DFT results

With DFT (r2SCAN), we obtain for LaPd2Ag (space group R-3m, #166) an E_above_hull of 74 meV atom⁻¹, an E_coh of 4.32 eV per atom, a DOS at E_F of 0.43 per eV per atom, a bare Sommerfeld coefficient of 4.00 mJ/(mol K²) and a crystallographic density D_x of 8.92 g/cc.